Q: What does r2SCAN with HSE06 band edges give for Cu on Zn's site in stannite CuZn2InS4 [I-42m]?
A: The acceptor ionization energy (0/-) is 0.90 eV and the charge-state transition level (0/-) under the CBM is 1.14 eV.

Q: What does r2SCAN+rVV10 with HSE06 band edges give for an Al-for-Zr substitution in ordered Hf₀.₇₅Zr₀.₂₅S₂ [R3̄m, No. 166]?
A: The charge-state transition level (+/0) referenced to the VBM is 0.16 eV, the donor ionization energy (+/0) is 1.54 eV, the acceptor ionization energy (0/-) is 0.20 eV and the charge-state transition level (0/-) under the CBM is 1.51 eV.